At the PET-MAD-S 1.6 (machine-learned potential) level, C2HfSi (space group R3m) shows a unit cell volume (hexagonal axes, 12 atoms) of 157.3 Å³.
At the PBEsol level, Mg4SSeTe2 (space group Amm2) shows a volume of the unit cell (32 atoms) of 912.4 Å³ and a volume per atom of 28.51 Å³.
According to PBE+D3, CaN2Zn2 (space group P-3m1) has a cell volume V (Z = 1) of 60.90 Å³.
At the r²SCAN+rVV10 level, Al3O6Sb (space group P-3) shows a unit-cell volume of 222.6 Å³ and a number of formula units Z of 2.
At the PET-OMAD-S (machine-learned potential) level, CsRbSi2H4 (space group P1) shows a conventional cell volume of 197.0 Å³ and a number of atoms in the cell of 8.
According to PET-OMAD-S (machine-learned potential), AuSbSe3Sr (space group P21/m) has a unit-cell volume of 298.8 Å³ and a number of atoms in the cell of 12.
At the LDA level, PtRhCuAl3 (space group I4/mmm) shows a unit cell volume of 317.4 Å³ and a number of formula units Z of 4.
According to r²SCAN+rVV10, LiLuSe2 (space group R-3m) has a unit cell volume (hexagonal axes, Z = 3) of 261.5 Å³.
According to r2SCAN, HfZrB (space group P2/m) has a unit-cell volume of 198.8 Å³ and a number of formula units Z of 4.
According to r2SCAN, Bi2O2Se (space group I4/mmm) has a volume of the unit cell (10 atoms) of 186.2 Å³.
At the r2SCAN level, Al3O6P2Sc3 (space group C2/m) shows a volume of the unit cell of 357.1 Å³, a number of formula units Z of 2 and a volume per atom of 12.75 Å³.
According to PET-OMat-S (machine-learned potential), Co6NiPd (space group Pmm2) has a unit cell volume (8 atoms) of 91.66 Å³.
According to r²SCAN+rVV10, Li2MgRuSi (space group R3m) has a cell volume (hexagonal axes) of 211.3 Å³, a number of atoms in the cell of 15 and a volume per atom of 14.09 Å³.
At the PET-MAD-S 1.6 (machine-learned potential) level, Mg2Sb2Zn (space group P3m1) shows a unit cell volume (Z = 1) of 123.5 Å³.
At the WC level, MgSeTeZn (space group Pmm2) shows a unit cell volume of 112.4 Å³ and a number of atoms in the cell of 4.
According to r2SCAN, B16Hg2Ta5Ti2W2 (space group R-3m) has a unit cell volume (hexagonal axes, Z = 3) of 816.5 Å³ and a volume per atom of 10.08 Å³.
According to r2SCAN, InLi2Mn (space group F-43m) has a volume of the conventional unit cell (Z = 4) of 279.7 Å³ and a volume per atom of 17.48 Å³.
At the PET-MAD-S 1.6 (machine-learned potential) level, AsKNaRb (space group F-43m) shows a volume of the unit cell (16 atoms) of 534.2 Å³ and a volume per atom of 33.39 Å³.
At the PET-MAD-S 1.6 (machine-learned potential) level, BiCsF6Zn (space group P312) shows a volume of the unit cell of 188.2 Å³ and a number of formula units Z of 1.
At the PET-OMAD-S (machine-learned potential) level, TiW (space group Pm-3m) shows a unit-cell volume of 31.00 Å³ and a number of formula units Z of 1.
According to r²SCAN+U, AgMn(PO4)2 (space group C2/m) has a unit-cell volume of 277.0 Å³ and a number of formula units Z of 2.
According to PBEsol, CsGeIO6 (space group P312) has a cell volume V of 150.8 Å³ and a number of atoms in the cell of 9.
At the HSE06 level, Al2In3SbSe6 (space group C2/m) shows a volume of the conventional unit cell (Z = 2) of 601.4 Å³.
At the r2SCAN level, CeInNa2S4 (space group P2/m) shows a cell volume of 183.8 Å³ and a number of atoms in the cell of 8.
At the PBEsol level, Ir2ScZr (space group C2/m) shows a unit cell volume (Z = 2) of 134.7 Å³ and a volume per atom of 16.84 Å³.
At the PBEsol level, As2LaPd (space group R-3m) shows a volume of the unit cell (hexagonal axes, 12 atoms) of 248.1 Å³ and a volume per atom of 20.67 Å³.
At the r2SCAN level, antifluorite Ir2P shows a unit-cell volume of 170.8 Å³ and a number of atoms in the cell of 12.
At the r2SCAN level, Cu3Te3Y (space group Pnnm) shows a volume of the unit cell of 674.5 Å³ and a number of formula units Z of 4.
According to r2SCAN, AsAuGe (space group C2) has a unit cell volume of 261.2 Å³ and a number of atoms in the cell of 12.
At the PET-MAD-S 1.6 (machine-learned potential) level, As2O6Ra (space group P-31m) shows a unit cell volume of 126.1 Å³ and a number of atoms in the cell of 9.
At the r2SCAN level, GeHgLi2S2Te2 (space group C2) shows a cell volume V of 411.2 Å³ and a number of atoms in the cell of 16.
At the PBEsol level, Co3Ni3P2As4 (space group Cm) shows a unit-cell volume (24 atoms) of 309.2 Å³ and a volume per atom of 12.88 Å³.